First-principles data

Within r2SCAN, Ta$_{2}$V$_{3}$Pt (No. 194) is found to have an energy above hull of 0.0 meV/atom, a cohesive energy of 6.33 eV/atom, a states at Fermi level of 0.80 per eV per atom, an unenhanced Sommerfeld coefficient of 11.34 mJ/(mol K²), a density of 12.97 g/cm³ and a formation energy with spin-orbit coupling of -0.409 eV/atom.
Within r²SCAN+rVV10, ErHCl (No. 166) is found to have an energy above hull of 0.0 meV/atom, a states at Fermi level of 0.15 per eV per atom, an unenhanced Sommerfeld coefficient of 1.05 mJ/(mol K²) and a density of 6.43 g/cm³.